First-principles data

Compound	Space group	System	Theory	Remark	ε(0/+2) − E$_v$ [eV]	E$_c$ − ε(0/+2) [eV]
ordered AgGaTe0.5S1.5	C2	Tm-on-Ag substitution	r2SCAN with HSE06 band edges	further charges may be stable; 4f levels left out	1.45	0.46